{"compound": "trigonal Hf2 S5 Se3 Sn2", "space_group": "P3m1, trigonal", "method": "PET-OMat-S+D3(BJ) (machine-learned potential)", "unit cell volume [Å³]": 279.3, "number of formula units Z": 1}
{"compound": "tetragonal Ru3 Ti5", "space_group": "P4/mmm, tetragonal", "method": "r2SCAN", "unit cell volume [Å³]": 120.5, "number of formula units Z": 1, "volume per atom [Å³]": 15.06}
{"compound": "tetragonal ordered SrHf0.5Ti0.5O3", "space_group": "P4/mmm, tetragonal", "method": "PBEsol", "unit cell volume (10 atoms) [Å³]": 127.8}
{"compound": "rhombohedral Au4 Ir1 La8 Rh3", "space_group": "R-3m, rhombohedral", "method": "r2SCAN", "unit cell volume (hexagonal axes, 48 atoms) [Å³]": 1332, "volume per atom [Å³]": 27.75}